Calculated properties

| compound | symmetry | theory | remark | result |
|---|---|---|---|---|
| P4SeO7 | P-1 | r2SCAN+D3(BJ) | - | unit cell volume (24 atoms) 369.9 Å³; volume per atom 15.41 Å³ |
| MnFe$_4$Pt$_2$Ni$_3$ | #99 | PET-OMat-S (machine-learned potential) | - | unit-cell volume (Z = 1) 123.7 Å³ |
| pyrochlore Y$_2$Ti$_2$O$_7$ | #227 | optB86b-vdW | - | unit-cell volume 1030 Å³; number of atoms in the cell 88; volume per atom 11.71 Å³ |
| PbMgS$_2$ | #140 | PET-OMAD-S (machine-learned potential) | - | cell volume V 338.3 Å³; number of formula units Z 4 |
| LiScTeSe | P3m1 | r2SCAN+rVV10 | - | volume of the conventional unit cell (Z = 1) 100.9 Å³; volume per atom 25.22 Å³ |
| Zr$_2$PdS$_6$ | #2 | SevenNet-0+D3(BJ) (machine-learned potential) | doubtful: it relaxed to a cell whose proportions differ from the given one's by over 8% | unit cell volume 170.0 Å³; number of formula units Z 1 |
| Y$_2$Ge$_3$N$_4$ | #17 | r2SCAN | - | volume of the unit cell (18 atoms) 268.2 Å³ |
| MoFeIrSn | #160 | PET-OMat-S (machine-learned potential) | - | unit cell volume (hexagonal axes, 12 atoms) 188.4 Å³ |
| ordered ZnS$_{0.25}$Se$_{0.5}$Te$_{0.25}$ | #5 | Stillinger-Weber (force field) | - | unit-cell volume 376.7 Å³; number of atoms in the cell 16; volume per atom 23.54 Å³ |
| ordered GaTe$_{0.5}$Se$_{0.5}$ | #187 | PBE+D3(BJ) | - | unit-cell volume 218.3 Å³; number of atoms in the cell 8 |
| MgAuZn$_2$Se$_4$ | #121 | PET-OMAD-S (machine-learned potential) | - | volume of the conventional unit cell (16 atoms) 379.8 Å³ |
| Ba8RhP3Br4 | R-3m | r2SCAN+rVV10 | - | cell volume V (hexagonal axes) 1735 Å³; number of formula units Z 3 |
| MgAs2 | I4122 | PBEsol | - | unit cell volume (Z = 4) 284.3 Å³; volume per atom 23.69 Å³ |
| BaCl3 | P63/mmc | r2SCAN+rVV10 | - | conventional cell volume 206.6 Å³; number of formula units Z 2 |
| CrBO3 | R-3c | LDA | - | unit cell volume (hexagonal axes) 248.7 Å³; number of formula units Z 6 |
| TlInP$_2$Se$_6$ | #2 | MS2 | - | unit cell volume (20 atoms) 564.2 Å³ |
| BaMnSi$_2$O$_6$ | #31 | r2SCAN+U | - | volume of the conventional unit cell 304.8 Å³; number of atoms in the cell 20; volume per atom 15.24 Å³ |
| Bi | #194 | rSCAN | - | volume of the unit cell (2 atoms) 62.76 Å³ |
| Mn$_3$Ge | #221 | r2SCAN | doubtful | volume of the conventional unit cell 54.29 Å³; number of atoms in the cell 4; volume per atom 13.57 Å³ |
| HfTa$_2$Nb$_3$N$_6$ | #6 | r2SCAN | - | unit cell volume 129.4 Å³; number of atoms in the cell 12 |
| Y$_2$LuScS$_6$ | #12 | PBEsol | - | unit cell volume 413.7 Å³; number of atoms in the cell 20; volume per atom 20.68 Å³ |
| ordered Hf$_{0.25}$Zr$_{0.75}$O$_2$ | #115 | PET-OMAD-S (machine-learned potential) | - | cell volume 132.4 Å³; number of atoms in the cell 12 |
| V$_4$W | #87 | HSE06 | - | volume of the conventional unit cell 136.0 Å³; number of atoms in the cell 10 |
| Ag$_2$MgI$_4$ | #65 | PET-OMAD-S+D3(BJ) (machine-learned potential) | - | unit-cell volume (Z = 2) 400.8 Å³ |
| Hg2Al | P21/m | LDA | - | unit cell volume 123.6 Å³; number of atoms in the cell 6 |
| Ba2YPaO6 | Fm-3m | r2SCAN+rVV10 | - | volume of the unit cell 674.8 Å³; number of formula units Z 4 |
| BeMn$_3$Te$_4$ | #8 | SevenNet-0+D3(BJ) (machine-learned potential) | doubtful | unit cell volume 454.1 Å³; number of formula units Z 2 |
| Hf$_2$PtSeS$_3$Te$_2$ | #8 | rVV10 | - | conventional cell volume (Z = 2) 447.1 Å³ |
| AgCu$_6$Ge | #187 | SevenNet-l3i5 (machine-learned potential) | - | conventional cell volume 104.9 Å³; number of atoms in the cell 8; volume per atom 13.11 Å³ |
| B$_2$AsSb | #160 | PBE | - | cell volume V (hexagonal axes, 12 atoms) 194.5 Å³ |
| ScBiSe3 | P21/m | r2SCAN | - | unit cell volume (Z = 2) 283.4 Å³; volume per atom 28.34 Å³ |
| TaZrSi | #139 | r2SCAN | - | volume of the conventional unit cell 211.1 Å³; number of formula units Z 4 |